First-principles data

crystal & space group & system & method & remark & result & measured \\
\hline
a-Co$_{50}$Fe$_{36}$B$_{14}$ & - & - & r2SCAN & a learned potential made the glass & volumetric mass density 8.06 g cm⁻³ & - \\
cubic CdNi$_4$Y & F$\bar{4}$3m & - & r2SCAN & - & plasma energy ħω_p 3.38 eV; rms electron group velocity at E$_F$ 3.60 ×10⁵ m/s; product of resistivity and mean free path 16.4 ×10⁻¹⁶ Ω m²; spin polarization of the current -30 % & - \\
cubic HfO$_2$ (111)/HfS$_2$ (0001) junction & - & - & r2SCAN+rVV10 with HSE06 band edges & - & hole barrier from the film into the substrate -0.23 eV; electron barrier from the substrate into the film 3.36 eV & - \\
monoclinic As$_2$S$_3$ & C2/m & - & r2SCAN+SOC & The undoped crystal's own electrons and holes change the coefficient by 10 μV/K or more up to 10¹⁹ per cm³ at 900 K, and the second set's often at heavier doping and lower temperature too. Those values hang on the gap, and on giving electrons and holes the same relaxation time. r2SCAN usually makes a gap too narrow & undoped Seebeck coefficient at 600 K -328 μV/K; undoped Seebeck coefficient at 900 K -289 μV/K & - \\
zinc-blende BP & F-43m & - & r2SCAN & - & mean linear CTE at 300 K 3.1 ×10⁻⁶ K⁻¹; mean coefficient of linear thermal expansion from 300 to 1000 K 5.1 ×10⁻⁶ K⁻¹; mean linear CTE at 300 K (full QHA) 3.2 ×10⁻⁶ K⁻¹; thermodynamic Gruneisen parameter (300 K) 0.76; thermal pressure coefficient at 300 K 1.6 MPa/K; zero-point volume expansion 0.87 % of volume & linear thermal expansion coefficient 3.65 10⁻⁶/K (zincblende) \\
monoclinic Al$_2$Ge$_2$O$_7$ & C2/c & oxygen-site fluorine, Wyckoff site 4e at 0, 0.67, 0.25, growth conditions giving the lowest defect formation energy & r2SCAN with HSE06 band edges & - & formation energy for E$_F$ in the middle of the band gap 1.15 eV & - \\
monoclinic FeLiO$_4$Si & Pc & - & r2SCAN+U & - & calculated energy band gap 3.3 eV & - \\
Li4MgPoO6 & C2 & - & HSE06 & - & calculated direct band gap 3.66 eV; calculated band gap in the presence of spin-orbit coupling 3.50 eV; calculated lowest direct energy gap with spin–orbit effects 3.69 eV & - \\
Rb2SrCd2S4 & C2/m & - & r2SCAN+rVV10 & - & E_above_hull 13 meV/atom; cohesive energy per atom 3.45 eV/atom; crystal density 4.00 g cm⁻³ & - \\
Co5Al2GeB2 & P4/mbm & - & r2SCAN & - & Co 3d PDOS at E$_F$ (states/eV/Co atom) 0.44; Al 3p PDOS at E$_F$ (states/eV/Al atom) 0.11; Ge 4s PDOS at E$_F$ (states/eV/Ge atom) 0.020; Ge 4p PDOS at E$_F$ (states/eV/Ge atom) 0.15; B 2p PDOS at E$_F$ (states/eV/B atom) 0.11 & - \\
alpha-Cl$_3$Ti & - & - & LDA & - & net spin moment 0.2 μ_B/atom & - \\
InNbO4 & P2/c & - & r2SCAN & - & elastic modulus c$_{11}$ 269 GPa; elastic modulus c$_{12}$ 151 GPa; elastic modulus c$_{13}$ 154 GPa; elastic modulus c$_{22}$ 249 GPa; elastic modulus c$_{23}$ 113 GPa; elastic modulus c$_{33}$ 295 GPa & - \\